First-principles data

Within r²SCAN+rVV10 with HSE06 band edges, hydrogen at an interstitial site in ordered CuIn0.5Al0.5Te2 (space group I-42m) (at the defect's most favorable μ limit) is found to have a formation energy with Fermi level in mid gap of 1.79 eV.

Within r²SCAN+rVV10 with HSE06 band edges, the selenium vacancy in ordered Mg0.5Zn0.5Se (space group Pmc21) (Wyckoff position 2a at (0, 0.17, 0.38), chemical potentials most favourable to the defect) is found to have a formation energy with Fermi level in mid gap of 2.25 eV.